Within r²SCAN, Ta3WMo (C2/m) is found to have a cell volume (Z = 4) of 340.0 Å³.
Within HSE06, Cu3Ga3SiSe8 (No. 81) is found to have a cell volume (15 atoms) of 341.6 Å³.
Zn3Ga2Se6 (No. 146) was studied in HSE06, where its cell volume (hexagonal axes, Z = 3) equals 803.6 Å³.
Zn6SSe2Te3 (Pmm2) was studied in r²SCAN, where its cell volume equals 300.0 Å³ and its number of formula units Z equals 1.
silica (SiO2) (No. 182) was studied in rigid-ion Morse (force field) (remark: doubtful), where its cell volume (12 atoms) equals 204.1 Å³.
CrIn (No. 129) was studied in HSE06 (remark: not the ground state; doubtful), where its cell volume equals 68.76 Å³ and its number of formula units Z equals 2.
Within r²SCAN, Fe5AlH4 (No. 164) is found to have a cell volume (Z = 1) of 80.10 Å³.
vacancy-ordered double perovskite cesium hafnium iodide was studied in LDA, where its cell volume (36 atoms) equals 1423 Å³ and its volume per atom equals 39.54 Å³.
antimony tetroxide (SbO2) (No. 33) was studied in r2SCAN+D3, where its cell volume (24 atoms) equals 308.9 Å³ and its volume per atom equals 12.87 Å³.
Within r²SCAN, ScRhCd4 (No. 216) is found to have a cell volume (Z = 4) of 463.8 Å³ and a volume per atom of 19.33 Å³.
Within r²SCAN, Pt4SeS3 (Pm-3m) is found to have a cell volume (8 atoms) of 131.3 Å³.
Within r²SCAN, alpha-strontium metasilicate is found to have a cell volume of 894.0 Å³ and a number of formula units Z of 12.
La2In2Te (No. 194) was studied in r2SCAN+rVV10, where its cell volume equals 319.9 Å³ and its number of formula units Z equals 2.
Dy2Mg2AuGe3 (P63/mmc) was studied in r²SCAN, where its cell volume (Z = 2) equals 354.7 Å³.
ScHf3C2Te2 (No. 156) was studied in MACE-MPA-0 (machine-learned potential), where its cell volume equals 140.4 Å³, its number of formula units Z equals 1 and its volume per atom equals 17.55 Å³.
Within LDA, HfZrMoCu (No. 216) is found to have a cell volume of 268.0 Å³ and a number of atoms in the cell of 16.
Ag2PbCuBr6 (No. 1) was studied in r2SCAN+rVV10, where its cell volume (Z = 1) equals 275.2 Å³.
Within rev-vdW-DF2, boron nitride (BN) (No. 187) is found to have a cell volume of 35.35 Å³ and a number of formula units Z of 2.
silver orthoborate (Ag3BO3) (No. 155) was studied in r2SCAN+rVV10, where its cell volume (hexagonal axes, 21 atoms) equals 273.4 Å³ and its volume per atom equals 13.02 Å³.
Within r2SCANh, GaAlP2 (Pmn21) is found to have a cell volume (8 atoms) of 170.9 Å³ and a volume per atom of 21.36 Å³.
Within PBEsol, VMoSiGe (No. 25) is found to have a cell volume of 114.2 Å³ and a number of formula units Z of 2.
Within PET-OMat-S (machine-learned potential), VPd3 (Pm-3m) is found to have a cell volume (Z = 1) of 59.15 Å³ and a volume per atom of 14.79 Å³.
CuBe2BS4 (No. 111) was studied in r²SCAN, where its cell volume (Z = 1) equals 114.6 Å³.
Within LDA, chalcopyrite magnesium silicon phosphide (No. 122) is found to have a cell volume (Z = 4) of 326.0 Å³.